Computed values

formula, space group, theory, result
C26H36Cd2N2S6, P-1, r2SCAN+rVV10, effective mass of electrons 5.90 m_0
CeBeSc2N4, Cmcm, r2SCAN shifted to the HSE06 gap, calculated E_onset − Eg 0.90 eV; photon energy at which the direct absorption coefficient reaches 10 μm⁻¹ 2.16 eV; direct absorption coefficient at 589 nm 8.0 per μm; ideal solar cell efficiency for a 0.5 μm thick absorber with direct absorption only 11.5 %
Sn7Ge3PbSi, P3m1, PET-OMat-S (machine-learned potential), frequency of the lowest Γ-point optical mode (negative values denote imaginary frequencies) 23.48 1/cm
LaMg5Ag4, P4/mmm, r2SCAN, interband ε2 at 0.5 eV 123; interband ε2 at 0.75 eV 53; interband ε2 at 1 eV 28; interband ε2 at 1.25 eV 27; interband ε2 at 1.5 eV 28; interband ε2 at 2 eV 17
ScHf2N, P2/m, r2SCAN, cell volume per atom 17.1 A^3/atom
LaMg3Bi3, P63/m, r2SCAN+rVV10 shifted to the HSE06 gap, index of refraction at 589 nm for light polarized perpendicular to the c-axis 4.52; index of refraction along c at a wavelength of 589 nm 4.32
Sc2GaAl2, Amm2, r2SCAN, ΔEf -0.56 eV per atom
orthorhombic CuGeO3, -, r2SCAN+rVV10, vib. free energy (50 K) 72 meV atom⁻¹; vib. free energy (100 K) 71 meV atom⁻¹; vib. free energy (200 K) 61 meV atom⁻¹; vib. free energy (298 K) 45 meV atom⁻¹; vib. free energy (600 K) -40 meV atom⁻¹; vib. free energy (1000 K) -207 meV atom⁻¹